Calculated properties

| Crystal | Symmetry | expt. | Functional | Calculated minimum vertical gap between the valence and conduction bands [eV] |
|---|---|---|---|---|
| ordered NI₀.₅Br₀.₅O₃ | #5 | - | HSE | 3.64 |
| ordered BaZr₀.₅Ti₀.₅S₃ | #14 | - | HSE | 1.21 |
| BaZn2V2O8 | P-3 | - | HSE | 5.42 |
| rock-salt AgF | Fm-3m | smallest direct gap 4.63 eV (single crystal, direct transition at zone centre) | PBE0 | 3.81 |